Calculated properties

## tetragonal ScZrIr6 (P4/mmm)
r2SCAN results
magnitude of e²qQ/h at the Zr site: 1.82 MHz
highest Zr NQR frequency: 0.546 MHz

## tetragonal Ca2MnPd3Sb4 (P-4m2)
r2SCAN results
d ln M/d ln V: 0.35
K: 78.1 GPa

## Ca4As2Te (Fd-3m)
r2SCAN+rVV10 and r2SCAN results
dimensionless Fröhlich coupling strength for electrons: 1.34
Eb (electron polaron): 36 meV
polaron effective mass m*p (electron): 0.63 m_e
hole Fröhlich coupling constant: 2.63
h⁺ polaron binding energy: 72 meV

## TaVMn2Sb2 (P-4m2)
r2SCAN results
highest magnetic moment on any atom: 2.65 μ_B
magnetic polarization J: 0.21 T
absolute value of the spin polarization at EF: 100 %

## triclinic ZnFe(CO3)2 (P-1)
HSE06 results
maximum absolute local magnetic moment on Fe (atomic-sphere integration): 3.51 μ_B

## Te(10-10) on a ThSe2(101) substrate
r2SCAN+rVV10 results
separation work: 0.33 J m⁻²
minimum interfacial distance: 3.17 Å
interface dipole potential step ΔV: -0.55 eV

## rhombohedral La(HCO2)3 (R3m)
r2SCAN results
dimensionless Fröhlich coupling strength for electrons: 5.39
Eb (electron polaron): 286 meV
polaron effective mass m*p (electron): 11 m_e
hole Fröhlich coupling constant: 8.16
average energy of the polar longitudinal-optic modes: 49 meV

## SmCr2Si2 (I4/mmm)
r2SCAN results
imaginary part of the interband dielectric function at 0.5 eV: 9.6
imaginary part of the interband dielectric function at 0.75 eV: 27
imaginary part of the interband dielectric function at 1 eV: 22
imaginary part of the interband dielectric function at 1.25 eV: 19
imaginary part of the interband dielectric function at 1.5 eV: 13
imaginary part of the interband dielectric function at 2 eV: 27

## tetragonal Li3SbS4 (I-42m)
SevenNet-l3i5 (machine-learned potential) results
volume: 22 Å^3/atom

## tetragonal BaAg6Zn2 (P4/mmm)
r2SCAN results
mean atoms-in-molecules (AIM) charge on Ba: 1.28 e
mean atoms-in-molecules (AIM) charge on Ag: -0.18 e
mean atoms-in-molecules (AIM) charge on Zn: -0.09 e

## trigonal MoTc3Rh2Si6 (P3)
r2SCAN results
calculated density: 7.85 g/cc
energy relative to competing phases: 67 meV/atom
cohesion energy: 5.82 eV/atom
density of states at the Fermi level: 0.50 per eV per atom

## orthorhombic Y2Cu3Si (Pmm2)
r2SCAN results
mean Bader atomic volume of yttrium: 15.4 Å³
mean Bader atomic volume of copper: 19.2 Å³
mean Bader atomic volume of silicon: 21.8 Å³

## orthorhombic CsNa2P (Pmmn)
PET-OMAD-S (machine-learned potential) results
volume: 31 Å^3/atom

## orthorhombic LiCa3P2H (Pnma)
r2SCAN shifted to the HSE06 gap results
refractive index n along [100] at λ = 589 nm: 2.82
refractive index along the b axis at 589 nm: 2.88
refractive index along the c axis at 589 nm: 2.90

## YHSe (P-6m2)
r2SCAN + SOC results
spin-orbit-induced spin splitting in the valence band: 0.00 meV
energy separation of the spin-split conduction bands: 0.00 meV

## orthorhombic La2PtZn3 (Pmm2)
r2SCAN results
smallest zinc–zinc separation d_min: 2.55 Å
minimum platinum–zinc bond distance d_min: 2.63 Å
minimum lanthanum–platinum bond distance d_min: 3.13 Å
minimum lanthanum–zinc bond distance d_min: 3.17 Å

## rhombohedral MgAl2Se4 (R-3m), missing Se atom (VSe), 6c (0, 0, 0.3)
r2SCAN+rVV10 with HSE06 band edges results
remark: further charges may be stable
(+/2+) thermodynamic transition level above the valence band edge: 0.67 eV
(+/2+) thermodynamic transition level below the conduction band edge: 1.41 eV
(0/+) thermodynamic transition level above the valence band edge: 0.85 eV
(0/+) thermodynamic transition level below the conduction band edge: 1.23 eV

## AuZn(100)/KAlF4(001)
r2SCAN+rVV10 with HSE06 band edges results
remark: this method failed a lab check: a barrier's change between two metals on one substrate
n-type SBH: 4.30 eV
p-type SBH: 5.40 eV

## hexagonal KAlPH (P63mc)
r2SCAN results
computed band gap Eg: 2.7 eV

## orthorhombic Bi2ReO6 (Aea2)
r2SCAN results
magnitude of the Re spin magnetic moment with spin-orbit coupling: 0.16 μ_B
spin contribution to the total magnetic moment with SOC: 0.42 μB per formula unit

## rhombohedral Zn3InGaO6 (R3m), substitutional Li impurity at the Zn site (LiZn), at (0, 0, 0.12) on Wyckoff site 3a, growth optimized to form this defect
r2SCAN with HSE06 band edges results
formation energy E_f of the defect with charge +1 for a Fermi level at the top of the valence band: 1.92 eV
formation energy E_f of the defect with charge 0 for a Fermi level at the top of the valence band: 1.97 eV
formation energy E_f of the defect with charge -1 for a Fermi level at the top of the valence band: 2.62 eV

## triclinic BiCuW2O8 (P-1)
HSE06 + SOC results
intrinsic Seebeck coefficient at 900 K: -703 uV/K

## orthorhombic Ce2Ni2Sn (Immm)
r2SCAN results
Fermi-level density of states g(EF) in the presence of SOC: 1.26 per eV per atom

## hexagonal WTe2 (P-6m2)
r2SCAN+rVV10 results
modulus of rigidity: 21.6 GPa
E: 54.5 GPa
Poisson ratio: 0.26
calculated density: 9.28 g/cc
K: 30.3 GPa
universal anisotropy index (5G_V/GR + KV/KR − 6): 7.2
experiment: WTe2 (Pmn21): Young's modulus = 149.1 GPa (monolayer); WTe2 (orthorhombic, Pmn21): density = 9.51 g/cm³